YFe4Sn6, (001) thin film, about 9 Å thick, orientation given in the ordered crystal's axes, with germanium in place of the outermost tin | PBEsol+DMFT | coefficient of the T-linear term in the electronic heat capacity: 153.3 mJ/(mol K²)